Simulation summary

Calculations on VSiC2 (space group P-4m2, tetragonal) with r2SCAN yield a unit-cell volume of 44.43 Å³ and a number of atoms in the cell of 4. Calculations on orthorhombic lead hafnate (space group Pbam, orthorhombic) with r2SCAN, at 300 K with vibrations yield a unit-cell volume (Z = 8) of 568.0 Å³. With rVV10, we obtain for TiS2 (titanium(IV) sulfide) (space group C2/m, monoclinic) a unit-cell volume (Z = 4) of 238.7 Å³. With PBEsol, we obtain for Mg2LaCu (space group F-43m) a unit-cell volume of 352.4 Å³, a number of formula units Z of 4 and a volume per atom of 22.03 Å³. With r2SCAN, we obtain for Nb2FeCoIr2Zn2 (space group P-4m2) a unit-cell volume (Z = 1) of 114.1 Å³. With PW91, we obtain for AgGaSSe (space group I212121) a unit-cell volume of 380.7 Å³, a number of atoms in the cell of 16 and a volume per atom of 23.79 Å³. With r2SCAN+rVV10, we obtain for BaCa3Ni2 (space group C2/m, monoclinic) a unit-cell volume of 757.7 Å³ and a number of formula units Z of 4. Calculations on CsMgCuSe2 (space group Cmme, orthorhombic) with r2SCAN yield a unit-cell volume (Z = 4) of 579.5 Å³ and a volume per atom of 28.98 Å³. With LAK, we obtain for MoO3 (space group Pm-3m) a unit-cell volume (Z = 1) of 55.24 Å³. With PET-MAD-S 1.6 (machine-learned potential), we obtain for MgCdSe2 (space group R3m, rhombohedral) a unit-cell volume (hexagonal axes) of 330.5 Å³ and a number of formula units Z of 3. Calculations on HgScCl4 (space group P-1, triclinic) with r2SCAN+rVV10 yield a unit-cell volume (12 atoms) of 302.3 Å³. Calculations on Ir4CoCu4Al7 (space group Cmm2, orthorhombic) with MACE-MPA-0 (machine-learned potential) yield a unit-cell volume (Z = 2) of 431.1 Å³. With PBEsol, we obtain for Cd3SnSe4 (space group I-42m, tetragonal) a unit-cell volume of 484.0 Å³, a number of formula units Z of 2 and a volume per atom of 30.25 Å³. With PBEsol, we obtain for Ta2IrCo5 (space group Amm2, orthorhombic) a unit-cell volume (16 atoms) of 194.7 Å³. Calculations on WNi6Al (space group P4/mmm, tetragonal) with r2SCAN yield a unit-cell volume of 90.88 Å³, a number of formula units Z of 1 and a volume per atom of 11.36 Å³. Calculations on C6H6N2O5 (space group P21/c) with r2SCAN+rVV10 yield a unit-cell volume (Z = 4) of 728.1 Å³. Calculations on IrRh3Al12 (space group Imm2, orthorhombic) with SevenNet-0 (machine-learned potential) yield a unit-cell volume of 499.9 Å³ and a number of atoms in the cell of 32. Calculations on KNd(SO4)2 (space group P-1) with r2SCAN+rVV10 yield a unit-cell volume (Z = 2) of 309.1 Å³ and a volume per atom of 12.88 Å³. Calculations on Sc3Ir2Ag (space group Cmmm) with r2SCAN yield a unit-cell volume (Z = 2) of 210.3 Å³. With MACE-MPA-0 (machine-learned potential), we obtain for γ-Nb4N3 (space group I4/mmm, tetragonal) a unit-cell volume (14 atoms) of 168.8 Å³ and a volume per atom of 12.05 Å³. Calculations on Bi8In3IrTa3SbO28 (space group P1) with HSE06 yield a unit-cell volume of 622.6 Å³ and a number of atoms in the cell of 44. With LDA, we obtain for PtSi (platinum silicide) (space group Pm-3m, cubic) a unit-cell volume (Z = 1) of 28.04 Å³. Calculations on RbNaS3 (space group Cmc21) with r2SCAN+rVV10 yield a unit-cell volume of 539.0 Å³ and a number of atoms in the cell of 20. With LDA, we obtain for H2Cl3 (space group Fdd2) a unit-cell volume (Z = 8) of 674.1 Å³.